DFT results

With r²SCAN+rVV10, we obtain for Sc5Bi3 [No. 193] a cell volume V of 384.5 Å³ and a number of atoms in the cell of 16.